Calculations on Ti2Ta5In in No. 123 with PBEsol yield a net moment of 0.00 μB/formula unit. Calculations on C14 Laves phase HfMn2 with revPBE (remark: in its own antiferromagnetic order) yield a net moment of 0.00 μB/formula unit. With PBEsol, we obtain for CoCu2Sn in No. 123 a net moment of 0.15 μB/formula unit. With HSE06+D3, we obtain for Mg4As2Te in No. 166 a net moment of 0.00 μB/formula unit.